First-principles data

compound	space group	functional	result
C8H22N8NiO10	P-1	r²SCAN+rVV10	hole mass m_h at 5 degrees from [1−10] 45 mₑ
YCo4Ge	Cmmm	DFT-r2SCAN	bare plasma frequency ω_pl 2.96 eV; RMS Fermi velocity 2.95 ×10⁵ m/s; bulk resistivity × electron mean free path 17.9 ×10⁻¹⁶ Ω m²; minimum plasma frequency 2.91 eV; maximum plasma frequency 3.04 eV; ρλ along the most favorable axis 17.1 ×10⁻¹⁶ Ω m²
Ti8W3N12	C2/m, monoclinic	DFT-r2SCAN	bulk modulus B_0 285 GPa
cubic HfO2(111)/monoclinic ZnV2O6(201) junction	-	r²SCAN+rVV10 with HSE06 band edges	valence band step from ZnV2O6 to HfO2 0.09 eV; conduction band step from ZnV2O6 to HfO2 1.94 eV